Computed values

| formula | space group | method | result |
|---|---|---|---|
| Ru7C | P-3m1 | r²SCAN | unit cell volume (Z = 10) 1002 Å³ |
| TaNbC | Fmmm | r²SCAN | volume of the unit cell (Z = 8) 311.3 Å³ |
| ZrHfSr₂O₆ | C2/m | GGA-PBEsol | unit cell volume 272.0 Å³; number of formula units Z 2 |
| Pt₃ZnO₆ | Cmmm | r²SCAN | volume of the conventional unit cell 224.2 Å³; number of formula units Z 2 |
| Co₄MgScB₄ | P2₁/m | r²SCAN | volume of the unit cell 197.0 Å³; number of formula units Z 2; volume per atom 9.850 Å³ |
| ZrHfB₄ | Pmmm | GGA-PBEsol | volume of the conventional unit cell 59.45 Å³; number of formula units Z 1 |
| Ga₂Au₂SSe₃ | C2 | optPBE-vdW | cell volume V (16 atoms) 399.6 Å³ |
| Ni₂Cu₄Pd | P1̄ | EAM (force field) | unit cell volume 84.43 Å³; number of formula units Z 1 |